Calculated properties

Q: What does r2SCAN+rVV10 with HSE06 band edges give for a Ti self-interstitial (Ti$_{i}$) in alpha-TiNBr in Pmmn (remark: further charges may be stable)?
A: The (+3/+4) CTL above the VBM is 1.20 eV.

Q: What does diffusion Monte Carlo on cohesion (with LDA's fixed nodes) give for AlSi$_3$C$_3$N in P3m1?
A: The cohesive energy E$_{coh}$ from diffusion quantum Monte Carlo is 6.33 eV per atom.

Task: estimate the r2SCAN + spin-orbit coupling result for BeZnSn$_2$As$_4$ in I$\bar{4}$ (remark: The undoped crystal's own electrons and holes change the coefficient by 10 μV/K or more up to 10¹⁸ per cm³ at 900 K, and the second set's often at heavier doping and lower temperature too. Those values hang on the gap, and on giving electrons and holes the same relaxation time. r2SCAN usually makes a gap too narrow. HSE06 gives these bands a gap of 1.09 eV).
Answer: intrinsic Seebeck coefficient along the a axis at 600 K -312 μV/K, intrinsic Seebeck coefficient along the a axis at 900 K -190 μV/K, thermopower S (undoped, c direction, 600 K) -166 μV/K and thermopower S (undoped, c direction, 900 K) -9 μV/K

Task: estimate the DFT-LDA result for half-Heusler ZrPtPb.
Answer: calculated minimum direct energy gap 1.562 eV

Q: What does r2SCAN meta-GGA give for Cs3Ag2PdF9 in P-3m1?
A: The energy above the convex hull is 0.0 meV atom⁻¹, the E$_{coh}$ per atom is 3.45 eV per atom and the crystal density is 5.66 g/cm^3.

Q: What does PBEsol+SOC give for FePd$_2$Cu in P4/mmm (+1.5% uniaxial strain along [001])?
A: The density of electronic states g(E) within roughly 0.2 eV on either side of the Fermi level is 0.708 states/eV per atom, the maximum local spin moment is 3.003 μ_B and the maximum absolute local orbital moment is 0.073 μ_B.

Q: What does r2SCAN + spin-orbit coupling give for holes in orthorhombic Y$_2$W$_3$O$_{12}$ (remark: The holes are so heavy that they may hop rather than move in bands, which the calculation assumes)?
A: The thermopower S with 1e+18 carriers/cm³ at room temperature is 737 μV/K, the thermopower S with 1e+19 carriers/cm³ at room temperature is 538 μV/K, the thermopower S with 1e+20 carriers/cm³ at room temperature is 341 μV/K and the thermopower S with 1e+21 carriers/cm³ at room temperature is 149 μV/K.

Task: estimate the r2SCAN+rVV10 result for Y$_8$GeBi$_3$Te$_4$ in R$\bar{3}$m.
Answer: N(E$_F$) 0.37 per eV per atom

Task: estimate the r2SCAN shifted to the HSE06 gap result for Al$_5$C$_3$N in P6$_3$mc.
Answer: calculated E$_{onset}$ − E$_g$ 1.54 eV, optical absorption edge at 10 μm⁻¹ (direct transitions only) 4.14 eV, absorption coefficient at 589 nm from direct transitions 0.00 per μm and theoretical maximum power conversion efficiency of a 0.5 μm thick solar cell from direct absorption 3.5 %

Task: estimate the r2SCAN meta-GGA result for the (10-10) surface of HfMn6Sn6 in P6/mmm (ending in half a plane of Sn over HfMn2Sn2).
Answer: workfunction 4.3 eV

Q: What does r2SCAN+U give for KMn2F6 in Fm-3m?
A: The formation energy from the elements is -2.9 eV per atom.

Task: estimate the r2SCAN+U shifted to the HSE06 gap result for BiTiWO$_6$ in C2.
Answer: calculated E$_{onset}$ − E$_g$ 0.27 eV, optical absorption edge at 10 μm⁻¹ (direct transitions only) 1.68 eV, absorption coefficient at 589 nm from direct transitions 3.9 per μm and theoretical maximum power conversion efficiency of a 0.5 μm thick solar cell from direct absorption 23.0 %

Q: What does r2SCAN meta-GGA give for CaAg$_4$Sb$_2$(10$\bar{1}$4) surface in R$\bar{3}$m (Ag-terminated, with Ag and Sb beneath)?
A: The E$_{surf}$ is 0.6 J m-2.

Task: estimate the r2SCAN meta-GGA result for antiperovskite Co$_3$CuN(110) surface (CoCuN-terminated, with 2 Co beneath).
Answer: workfunction 4.4 eV

Q: What does r2SCAN and r2SCAN+rVV10 give for hydrohalite (NaCl·2H$_2$O)?
A: The highest polar LO phonon frequency is 3690 cm-1.

Q: What does r2SCAN+DMFT at 600 K with a fixed double counting give for Ba$_4$TiNb$_3$O$_{12}$ in Im$\bar{3}$m (double counting: fixed, bands: r2scan, kelvin: 600)?
A: The spectral weight on magnetic ions normalised to the total at the poorer edge of the DMFT energy gap, assigned 0 if there is no gap or a broad band sets it is 0.00 %.